First-principles data

Formula; Space group; Theory; Electrical resistivity at 300 K [μΩ·cm]
intermetallic MgAg2In; No. 225; DFT-r2SCAN; 6.1